Simulation summary

We ran AM05 on Ba3MgO in Pm-3m and found that its Poisson's ratio (Hill average) is 0.348, its longitudinal speed of sound in a polycrystal is 3.259 km/s, its transverse speed of sound in a polycrystal is 1.573 km/s and its elastic Debye temperature is 163.3 K.
We ran r2SCAN on Ba2UNiO6 in Fm-3m and found that its Poisson's ratio (Hill average) is 0.299, its longitudinal speed of sound in a polycrystal is 5.161 km/s, its transverse speed of sound in a polycrystal is 2.764 km/s and its elastic Debye temperature is 377.3 K.
We ran PBEsol on VSi in P213 and found that its Poisson's ratio (Hill average) is 0.295, its longitudinal speed of sound in a polycrystal is 7.859 km/s, its transverse speed of sound in a polycrystal is 4.234 km/s and its elastic Debye temperature is 599.5 K.
When HfSi3C4 in P-43m (Imm2 ordering, 50% unlike pairs) is calculated with PBEsol, the Poisson's ratio (Hill average) is 0.300, the longitudinal speed of sound in a polycrystal is 7.544 km/s, the transverse speed of sound in a polycrystal is 4.032 km/s and the elastic Debye temperature is 591.8 K.